Calculated properties

crystal & space group & method & volume of the conventional unit cell [Å³] & number of atoms in the cell & volume per atom [Å³] \\
\hline
TiMnCoSn & F-43m & MACE-MPA-0 (machine-learned potential) & 230.9 & 16 & 14.43 \\